DFT results

At the DFT (r2SCAN) level, AlZn2Hf2 (Cmmm, no. 65) shows an absorption of a small sphere in water (400 to 700 nm) of 15 μm²/μm³ and an absorption of a small sphere in water (700 to 1350 nm) of 5.2 μm²/μm³.